First-principles data

With r²SCAN+rVV10, we obtain for AgInCr2Te4 (I-42m) a magnetic moment of 1.00 μB/atom.
Calculations on CrMnK2S4 (I-4) with DFT-PBE yield a magnetic moment of 0.00 μB/atom.
Calculations on K2BiTeO6 (Fm-3m) with DFT-r2SCAN yield a magnetic moment of 0.00 μB/atom.
Calculations on RhAuO2 (P6_3/mmc) with DFT-r2SCAN yield a magnetic moment of 0.00 μB/atom.
With DFT-PBE, we obtain for lead dihydroxide (Pb(OH)2) (Fdd2) a magnetic moment of 0.00 μB/atom.
Calculations on BiAuLi2 (Cmcm) with DFT-PBE yield a magnetic moment of 0.00 μB/atom.
Calculations on RhYP (Pnma) with DFT-r2SCAN yield a magnetic moment of 0.00 μB/atom.
Calculations on β-niobium(V) oxynitride with DFT-PBE yield a magnetic moment of 0.00 μB/atom.